Calculated properties

| formula | space group | case | theory | remark | result |
|---|---|---|---|---|---|
| Cu2ScTe3 | P21/m | - | r2SCAN+rVV10 | - | Fermi-level DOS projected onto Cu 3d orbitals (per eV per Cu atom) 0.19; Fermi-level DOS projected onto Sc 3d orbitals (per eV per Sc atom) 0.22; Fermi-level DOS projected onto Te 5s orbitals (per eV per Te atom) 0.007; Fermi-level DOS projected onto Te 5p orbitals (per eV per Te atom) 0.45 |
| AgCu2F6 | C2/m | - | DFT-r2SCAN | - | total magnetic moment per atom 0.33 μ_B/atom |
| BaGe2MgZn | I-4m2 | - | DFT-r2SCAN | - | n(Ge 4p) per atom summed over filled states 3.9; band center ε_4p − E_F of occupied Ge states -2.66 eV |
| Ni3Sb4Zr3 | I-43d | - | DFT-r2SCAN | - | avg. Bader vol. (Zr) 14.8 Å^3; avg. Bader vol. (Ni) 14.9 Å^3; avg. Bader vol. (Sb) 24.7 Å^3 |
| CuMgO4V | Cmcm | F dopant on an O site, 8g site at (0.25, 0.02, 0.25) | DFT-HSE06 | further charges may be stable | (1+/0) donor level above the valence band 0.88 eV; (1+/0) donor level below the conduction band 1.76 eV |
| Zr3AlN | Cmcm | at 300 K | DFT-r2SCAN | - | median free path ℓ of the phonons that carry heat 71 nm; median v_g (heat carriers) 3.4 km s⁻¹; median τ of heat-carrying phonons 20 ps |
| B2Co5ZnZr2 | P4/mbm | - | DFT-r2SCAN | - | avg. Bader vol. (Zr) 12.1 Å^3; avg. Bader vol. (Co) 12.2 Å^3; avg. Bader vol. (Zn) 12.8 Å^3; avg. Bader vol. (B) 8.4 Å^3 |
| NbV4Zr | F-43m | - | DFT-PBEsol | - | volume 15.3 Å^3/atom |
| Cl6Fr2LiYb | Fm-3m | - | r2SCAN+rVV10 | - | separation of the valence-band edges of the two spin channels 0.08 eV |
| MgNNa | Pnma | - | DFT-HSE06 | - | calculated E_g (direct) 1.93 eV |
| Sc4MgIn3 | Pmma | - | DFT-r2SCAN | - | total magnetic moment per atom 0.00 μ_B/atom |
| BaS2Zn | Pnma | holes | HSE06+SOC | - | thermopower at 900 K for a doping level of 1e+18 cm⁻³ 670 μV K⁻¹; thermopower at 900 K for a doping level of 1e+19 cm⁻³ 472 μV K⁻¹; thermopower at 900 K for a doping level of 1e+20 cm⁻³ 278 μV K⁻¹; thermopower at 900 K for a doping level of 1e+21 cm⁻³ 110 μV K⁻¹ |
| Ca2O4Ti | Fddd | - | DFT-r2SCAN | - | m_h* along a 2.8 m_e; c-axis hole mass m_h,c 3.2 m_e; hole effective mass along b 4.1 m_e |
| MoSSe | P-6m2 | at T = 600 K | r2SCAN+rVV10 | - | median v_g of heat-carrying phonons along the κ_max direction 2.9 km s⁻¹; κ-weighted median phonon lifetime for transport along the most conductive direction 16 ps |
| Ca2ScPuO6 | P21/c | - | DFT-r2SCAN | - | E_above_hull 21 meV per atom; cohesive energy 6.23 eV atom⁻¹; calculated density 5.87 g cm⁻³; ΔE_f with SOC -3.420 eV atom⁻¹ |
| ordered GeS0.5Te0.5 | R3m | (0001)-plane biaxial strain: -0.75% | DFT-PBEsol | without LO-TO splitting | highest optical phonon frequency at Γ 212 cm⁻¹ |
| In7Ga3Sn2 | P2/m | - | DFT-r2SCAN | - | imaginary dielectric function ε_2 (interband only) at 0.5 eV 183; imaginary dielectric function ε_2 (interband only) at 0.75 eV 109; imaginary dielectric function ε_2 (interband only) at 1 eV 68; imaginary dielectric function ε_2 (interband only) at 1.25 eV 55; imaginary dielectric function ε_2 (interband only) at 1.5 eV 44; imaginary dielectric function ε_2 (interband only) at 2 eV 26 |
| Co4Ga3Ge | P4/mmm | +1% [110] uniaxial strain, lateral dimensions fixed | DFT-PBEsol | - | density of states N(E) averaged over approximately E_F ± 0.2 eV 0.547 states/eV per atom; spin polarisation near the Fermi level 35.64 %; largest atomic spin magnetic moment 0.583 Bohr magnetons; strain-induced change in total energy 1.006 meV per atom; longitudinal stress in uniaxial tension (+) or compression (−) 2.842 GPa |
| fcc silver(100)/cubic yttrium oxide (110) interface | - | - | r2SCAN+rVV10 | - | closest atomic contact across the interface 2.39 Å; interface dipole 1.64 eV |
| BeF6LuTl | P21/m | - | DFT-r2SCAN | - | E_above_hull 0.0 meV per atom; cohesive energy 5.31 eV atom⁻¹; calculated density 6.90 g cm⁻³; ΔE_f with SOC -3.565 eV atom⁻¹ |
| C10H11NO4S | P-1 | - | r2SCAN+rVV10 | - | elastic stiffness C11 13.2 GPa; elastic stiffness C12 11.0 GPa; elastic stiffness C13 4.7 GPa; elastic stiffness C22 22.6 GPa; elastic stiffness C23 3.7 GPa; elastic stiffness C33 15.4 GPa |
| Li3NbO4 | Pmn21 | - | DFT-r2SCAN | - | highest lattice vibrational frequency 867 cm⁻¹; highest LO phonon frequency at Γ 867 cm⁻¹; average phonon frequency 406 cm⁻¹; equivalent Debye temperature for the first phonon frequency moment 778 K; largest phonon band gap 125 cm⁻¹; E_ZPE 75.5 meV per atom |
| BiHgITe | P3m1 | - | DFT-HSE06 | - | calculated E_g (direct) 1.58 eV; calculated E_g (with SOC) 0.42 eV; calculated SOC-corrected minimum direct gap 0.42 eV |
| CsMg4Sb3 | P4/mmm | under 2 GPa pressure | DFT-HSE06 | - | calculated bandgap 1.29 eV |
| cubic SrTl(111)/rhombohedral gallium oxide (0001) interface | - | - | r2SCAN+rVV10 | - | closest atomic contact across the interface 2.47 Å; interface dipole -1.50 eV |
| Ag2CdGeSe3Te(110) slab | Cm | terminated by half a layer of Se, with Ag and Se beneath, from the bulk band edges | r2SCAN+rVV10 | - | conduction band minimum below the vacuum level 5.57 eV |
| CoCuO5RaY | P4/nmm | - | r2SCAN+U | - | formation energy from the elements -2.26 eV atom⁻¹ |
| Ag2COSc6 | Fm-3m | - | DFT-r2SCAN | - | magnetic moment at the Sc site 0.14 Bohr magnetons; magnetic moment at the Ag site 0.08 Bohr magnetons; magnetic moment at the C site -0.05 Bohr magnetons |
| huntite-type Al3B4O12Tb | - | - | DFT-r2SCAN | - | vibrational Helmholtz free energy at 50 K 109 meV per atom; vibrational Helmholtz free energy at 100 K 108 meV per atom; vibrational Helmholtz free energy at 200 K 104 meV per atom; vibrational Helmholtz free energy at 298 K 94 meV per atom; vibrational Helmholtz free energy at 600 K 36 meV per atom; vibrational Helmholtz free energy at 1000 K -89 meV per atom |
| CoO6ScSm2 | P21/c | Co-on-Sc antisite defect, in the growth limit that most favours this defect | r2SCAN with HSE06 band edges | - | E_form (E_F at midgap) 0.07 eV |
| NiAlTe | R3m | - | r2SCAN+rVV10 | - | calculated E_g (with SOC) 0.00 eV |
| ThPt2B2C | I4/mmm | - | DFT-r2SCAN | - | plasma frequency ω_p 4.83 eV; Fermi velocity v_F (rms) 5.27 ×10⁵ m/s; interconnect figure of merit ρλ 11.9 ×10⁻¹⁶ Ω m²; lowest Drude plasma frequency 4.44 eV; maximum plasma frequency 5.53 eV; electrical resistivity times electron mean free path (ρ·λ) for transport along the best axis 10.5 ×10⁻¹⁶ Ω m² |